First-principles data

CaMg2Sb2 (P-3m1) | PET-OMAD, quasi-harmonic to first order (on a structure that the potential relaxed and DFT didn't) | mean linear thermal expansion at 300 K by a learned potential 16.8 10⁻⁶/K | mean Grüneisen parameter at 300 K by a learned potential 1.39 | thermal expansion along a at 300 K by a learned potential 10.8 10⁻⁶/K | thermal expansion along b at 300 K by a learned potential 10.8 10⁻⁶/K | thermal expansion along c at 300 K by a learned potential 28.8 10⁻⁶/K
CaAuHg (P-62m) | PET-OMAD, quasi-harmonic to first order, on a structure that the potential relaxed and DFT didn't | mean linear thermal expansion at 300 K by a learned potential 21.2 10⁻⁶/K | thermal expansion along a at 300 K by a learned potential 16.6 10⁻⁶/K | thermal expansion along b at 300 K by a learned potential 16.6 10⁻⁶/K | thermal expansion along c at 300 K by a learned potential 30.3 10⁻⁶/K